Calculated properties

When CrFe3 [P4/mmm] is calculated with MEAM (force field), the volume of the unit cell (4 atoms) is 47.09 Å³. When UTa5Ga4 [P4/m] is calculated with r2SCAN, the volume of the conventional unit cell is 174.4 Å³ and the number of atoms in the cell is 10. We ran PBE on FePtGeSi [P2_1] (remark: doubtful) and found that its volume of the unit cell (Z = 2) is 113.3 Å³. When Rb2CuBrCl2I [Amm2] is calculated with PET-OMat-S (machine-learned potential) (remark: not the ground state), the cell volume V is 525.7 Å³ and the number of atoms in the cell is 14. We ran r2SCAN on YNi4Al8 [I4/mmm] and found that its cell volume is 368.2 Å³, its number of formula units Z is 2 and its volume per atom is 14.16 Å³. We ran HSE06 on Cs2I4O11 [P2_1] and found that its volume of the conventional unit cell (34 atoms) is 688.2 Å³ and its volume per atom is 20.24 Å³. When Al4P3As [I-42m] is calculated with LDA, the volume of the unit cell is 330.0 Å³ and the number of formula units Z is 2. When PtS2O8 [C2/m] is calculated with SCAN+rVV10 (remark: doubtful: it relaxed to a cell whose proportions differ from the given one's by over 8%), the volume of the conventional unit cell (22 atoms) is 277.0 Å³. We ran rev-vdW-DF2 on Cu [Fm-3m] and found that its conventional cell volume is 47.71 Å³ and its number of atoms in the cell is 4. When SrCdSn2O6 [R3] is calculated with HSE06, the unit cell volume (hexagonal axes) is 413.4 Å³, the number of atoms in the cell is 30 and the volume per atom is 13.78 Å³. When Tl2MoO4 [C2] is calculated with r2SCAN, the cell volume is 546.3 Å³ and the number of formula units Z is 4. We ran r2SCAN on Al2SnO5 [P-1] and found that its unit cell volume (32 atoms) is 338.2 Å³. We ran LDA on CuBrCl [Imm2] (remark: doubtful) and found that its volume of the conventional unit cell is 137.1 Å³ and its number of formula units Z is 2. We ran r2SCAN on NbCuAl [P4/nmm] and found that its cell volume V (6 atoms) is 91.98 Å³. When Hg5S2Se2Te [R3m] is calculated with TM, the unit cell volume (hexagonal axes) is 868.4 Å³, the number of formula units Z is 3 and the volume per atom is 28.95 Å³. When YScAl2N4 [Pmm2] is calculated with PET-OMat-S+D3(BJ) (machine-learned potential), the cell volume V (8 atoms) is 85.14 Å³. We ran rigid-ion Morse (force field) on Mg3ZnO4 [Cmmm] and found that its conventional cell volume is 150.5 Å³ and its number of formula units Z is 2. When Y3Cu2AgAl3 [P-6] is calculated with PBEsol, the cell volume V (9 atoms) is 173.3 Å³. When Pb2SnI6 [C2/m] is calculated with r2SCAN+rVV10, the cell volume is 756.7 Å³ and the number of atoms in the cell is 18. When Sr3YPd4 [Cm] is calculated with r2SCAN, the unit-cell volume is 413.6 Å³, the number of atoms in the cell is 16 and the volume per atom is 25.85 Å³. We ran r2SCAN on RbLi2F3 [I4/mmm] and found that its unit cell volume is 145.4 Å³ and its number of formula units Z is 2. When Sc4As3Te [Cmmm] is calculated with PET-MAD-S 1.6 (machine-learned potential), the unit-cell volume (16 atoms) is 347.2 Å³. When PbSnSTe [P2/m] is calculated with PBEsol, the volume of the conventional unit cell is 226.1 Å³, the number of atoms in the cell is 8 and the volume per atom is 28.27 Å³. When RbBaAs [F-43m] is calculated with PET-OMAD-S (machine-learned potential), the conventional cell volume (Z = 4) is 487.1 Å³.